Calculated properties

amorphous silicon zirconium oxynitride (Si₀.₈₄Zr₀.₁₆O₀.₆₆₉N₀.₈₈₇) by r2SCAN+rVV10 (remark: a learned potential made the glass) -> electronic dielectric constant 3.73, static dielectric constant ε_0 9.42